First-principles data

formula & method & remark & barrier height Φ$_{Bn}$ [eV] & barrier height Φ$_{Bp}$ [eV] \\
\hline
hexagonal PdTe(0001)/cubic ZrO$_2$(111) interface & r2SCAN+rVV10 with HSE06 band edges & this method failed a lab check: a barrier's change between two metals on one substrate & 1.76 & 3.24 \\